Computed values

- AuInS2 in P2/c: DFT-r2SCAN formation energy -0.5 eV per atom
- NaIn4I5 in R-3m: DFT-r2SCAN formation energy -0.8 eV per atom
- RbCdAs in P4/nmm: r2SCAN+rVV10 formation energy -0.5 eV per atom
- SrIn₄Se₇ (strontium indium selenide) in Pmn2₁: r2SCAN+rVV10 formation energy -0.9 eV per atom
- NiMoAs₂ (nickel molybdenum arsenide) in P6₃/mmc: optPBE-vdW formation energy -0.2 eV per atom
- TaIrCo4 in F-43m: optB88-vdW formation energy -0.2 eV per atom
- TlCoMnS₃ (thallium cobalt manganese sulfide) in P2₁/m: DFT-r2SCAN formation energy -0.6 eV per atom
- BaCdPF in P6₃mc: DFT-r2SCAN formation energy -2.0 eV per atom
- NbFeNiSi₂ (niobium iron nickel silicide) in I-4m2: RPA@r2SCAN formation energy -0.4 eV per atom
- Rb2S3 in Cmc21: r2SCAN+rVV10 formation energy -1.0 eV per atom
- Nb₂Rh₂B₃ (niobium rhodium boride) in Pnma: DFT-r2SCAN formation energy -0.5 eV per atom
- CuAgGa₂Po₂Se₂ in C2: r2SCAN+rVV10 formation energy -0.3 eV per atom
- Ga₂BiSbSe₄Te₂ in Cm: rVV10 formation energy -0.3 eV per atom
- Mo4AuGeC2 in P-6m2: DFT-PBEsol formation energy -0.1 eV per atom
- SrNi3Ge2 in P63/mmc: DFT-r2SCAN formation energy -0.5 eV per atom
- Zr-Ti-Rh compound Zr₂TiRh₅ in Pbam: DFT-r2SCAN formation energy -0.9 eV per atom
- ordered InP₀.₂₅As₀.₅Sb₀.₂₅ in P-4m2: TM formation energy -0.1 eV per atom
- K₂Ni₂US₄ (potassium nickel uranium sulfide) in C2/m: DFT-r2SCAN formation energy -1.3 eV per atom
- K4NaLiB2P4 in Cm: SevenNet-l3i5 (machine-learned potential) formation energy -0.4 eV per atom
- Sr₂Cu₂US₅ (strontium copper uranium sulfide) in C2/m: DFT-r2SCAN formation energy -1.7 eV per atom
- Ti5Ge4 in P41212: DFT-r2SCAN formation energy -0.7 eV per atom
- NpMn₂Si₂ (neptunium manganese silicide) in I4/mmm: DFT-r2SCAN formation energy -0.6 eV per atom
- BiCrI₆ (bismuth chromium iodide) in C2: DFT-HSE06 (remark: doubtful: it includes the strain energy of another functional's geometry) formation energy -0.7 eV per atom
- ordered Mg₀.₅Zn₄.₅Cu in P6/mmm: DFT-r2SCAN formation energy 0.0 eV per atom